Calculations on monoclinic Ta2YO5N [Pc, #7] with r2SCAN yield a unit-cell volume (Z = 8) of 882.7 Å³.
Calculations on tetragonal Ta2GdKO7 [P4/mmm, #123] with r2SCAN yield a unit-cell volume of 162.8 Å³ and a number of atoms in the cell of 11.
Calculations on hexagonal La2Ge [P6_3/mmc, #194] with SevenNet-0 (machine-learned potential) yield a unit-cell volume (Z = 2) of 172.9 Å³.
With r2SCAN, we obtain for monoclinic TmPb2SbO6 [C2/c, #15] a unit-cell volume of 565.6 Å³, a number of formula units Z of 4 and a volume per atom of 14.14 Å³.
Calculations on Pt2Ge [P63/mmc] with AM05 yield a unit-cell volume of 91.06 Å³ and a number of atoms in the cell of 6.
Calculations on tetragonal AlGaCu [P4/nmm, #129] with r2SCAN yield a unit-cell volume (Z = 2) of 90.36 Å³.
With r2SCAN, we obtain for monoclinic Pd2Ge2SeS [P2_1, #4] a unit-cell volume of 216.2 Å³ and a number of formula units Z of 2.
Calculations on monoclinic GaCdAsO [P2, #3] with r²SCAN+rVV10 yield a unit-cell volume (Z = 12) of 907.2 Å³.
Calculations on trigonal Ga5InSb6 [P3m1, #156] with r2SCAN yield a unit-cell volume of 358.3 Å³ and a number of atoms in the cell of 12.
Calculations on tetragonal RuSmSi [P4/nmm, #129] with PBE yield a unit-cell volume of 120.9 Å³ and a number of atoms in the cell of 6.
Calculations on cubic lithium zinc antimonide (LiZnSb) [F-43m, #216] with r2SCAN yield a unit-cell volume (Z = 4) of 254.9 Å³.
Calculations on tetragonal potassium magnesium phosphate (KMgPO4) [I-4, #82] with r2SCAN yield a unit-cell volume of 217.1 Å³, a number of formula units Z of 2 and a volume per atom of 15.51 Å³.
With PBE, we obtain for rhombohedral NbLi2SbO6 [R-3, #148] a unit-cell volume (hexagonal axes) of 323.8 Å³, a number of atoms in the cell of 30 and a volume per atom of 10.79 Å³.
With PET-OMat-S (machine-learned potential), we obtain for tetragonal VTi2C3 [P4/mmm, #123] a unit-cell volume of 117.2 Å³ and a number of formula units Z of 2.
Calculations on orthorhombic Al2In3P3As2 [Imm2, #44] with r²SCANh yield a unit-cell volume of 486.8 Å³ and a number of atoms in the cell of 20.
Calculations on NbAu [P4/mmm] with PBEsol yield a unit-cell volume (Z = 1) of 33.88 Å³.
Calculations on orthorhombic Hf2LaKO6 [Amm2, #38] with MACE-MPA-0 (machine-learned potential) yield a unit-cell volume of 282.3 Å³ and a number of atoms in the cell of 20.
With r²SCAN+rVV10, we obtain for rhombohedral Sn2In3Te6 [R-3m, #166] a unit-cell volume (hexagonal axes, 33 atoms) of 1029 Å³.
Calculations on tetragonal CrGeAl2 [I4/mmm, #139] with MACE-MPA-0 (machine-learned potential) yield a unit-cell volume of 113.9 Å³, a number of formula units Z of 2 and a volume per atom of 14.23 Å³.
With r2SCAN, we obtain for cubic Al3Ni4Mn [Im-3m, #229] a unit-cell volume (16 atoms) of 189.4 Å³.
With optB88-vdW, we obtain for tetragonal Al4Nb2Y [I4/mmm, #139] a unit-cell volume (Z = 2) of 261.1 Å³ and a volume per atom of 18.65 Å³.
With r2SCAN, we obtain for trigonal Al2CuNaO4 [P-3m1, #164] a unit-cell volume (8 atoms) of 77.20 Å³ and a volume per atom of 9.650 Å³.
Calculations on ZnIn2SiO6 [P-6m2] with r2SCAN yield a unit-cell volume of 115.5 Å³ and a number of formula units Z of 1.
Calculations on monoclinic Cu2SbAsS8 [C2, #5] with LDA yield a unit-cell volume of 520.9 Å³, a number of formula units Z of 2 and a volume per atom of 21.70 Å³.
With r2SCAN, we obtain for Th3P4-type La3Te4 a unit-cell volume of 917.1 Å³ and a number of formula units Z of 4.
Calculations on pyrochlore scandium disilicate [Fd-3m, #227] with HSE06 yield a unit-cell volume of 796.5 Å³, a number of atoms in the cell of 88 and a volume per atom of 9.051 Å³.
With HISS, we obtain for Mg2V3O8 [P63mc] (remark: doubtful: the cells may differ in a second way, such as a distortion that only some of them made, so their differences needn't come from the stated change) a unit-cell volume (26 atoms) of 270.3 Å³.
With r2SCAN, we obtain for hexagonal CuMoP2 [P6_3/mmc, #194] a unit-cell volume of 115.4 Å³ and a number of formula units Z of 2.
With MACE-MPA-0 (machine-learned potential), we obtain for cubic Cd2Pt [Fm-3m, #225] a unit-cell volume (12 atoms) of 267.5 Å³.
Calculations on rhombohedral MgCa4O5 [R-3m, #166] with r2SCAN yield a unit-cell volume (hexagonal axes, Z = 3) of 385.8 Å³.
With r2SCAN, we obtain for tetragonal Pd2SrAs2 [I4/mmm, #139] a unit-cell volume of 199.4 Å³ and a number of atoms in the cell of 10.
Calculations on trigonal Mg2SrP2 [P-3m1, #164] with PBE yield a unit-cell volume (5 atoms) of 117.0 Å³.